First-principles data

## trigonal Nb₂CSTe (P3m1)
SevenNet-l3i5+D3(BJ) (machine-learned potential) results
elastic constant C44: 3.00 GPa
Poisson's ratio (Hill average): 0.367

## monoclinic ZrBr₂Cl₆ (C2/c)
r2SCAN+rVV10 results
distance to the next valence band: 0.26 eV

## tetragonal InZrAg₂ (P4mm)
r2SCAN results
plasma frequency: 4.86 eV
rms Fermi velocity: 5.58 ×10⁵ m/s
resistivity times mean free path: 12.5 ×10⁻¹⁶ Ω m²
lowest plasma frequency: 4.80 eV
highest plasma frequency: 4.98 eV
resistivity times mean free path along best axis: 12.2 ×10⁻¹⁶ Ω m²

## (101̄) monoclinic CrAlY₂O₆ surface (P2₁/c), top layer 2 O, then O, from the bulk band edges
r2SCAN+U results
surface ionization energy: 5.48 eV

## rhombohedral LuNaSe₂ (R3̄m)
PET-OMat-S (machine-learned potential) results
volume: 25.1 Å³ per atom

## B2 MgLa
HSEsol results
formation energy: -0.15 eV per atom
expt.: formation enthalpy -4.3 kcal/mol, or -0.0932 eV/atom (298 K)

## CaMnSi2O6 (C2/c), at 300 K
r2SCAN+U results
lattice thermal conductivity: 5.4 W/(m K)
isotopically pure lattice thermal conductivity: 5.4 W/(m K)
lattice thermal conductivity in 100 nm grains: 4.2 W/(m K)
lattice thermal diffusivity: 2.2 mm²/s
isochoric heat capacity: 2.45 MJ/(m³ K)
heat capacity weighted anharmonic linewidth percent of frequency: 1.8

## orthorhombic Ga₃PdSc₄ (Pmm2)
r2SCAN results
shear modulus: 45.3 GPa
Young's modulus: 116 GPa
Poisson ratio: 0.28
density: 5.33 g/cm³
hydrostatic bulk modulus: 87.0 GPa
universal anisotropy index: 1.6

## triclinic C₁₃H₁₆O₂ (P1̄)
r2SCAN+rVV10 results
volume: 7.9 Å³ per atom

## triclinic FeS₆F₂ (P1̄)
r2SCAN+rVV10 results
nearest neighbours (Fe–F): 1.88 Å
nearest neighbours (S–S): 2.05 Å

## 3R-AlCuO₂
r2SCAN+U results
net magnetic moment: 0.00 μB per atom

## orthorhombic In₃ScF₆ (Fmmm)
r2SCAN results
hole mass (along a): 1.8 m_e
hole mass (along b): 1.8 m_e
hole mass (along c): 2.7 m_e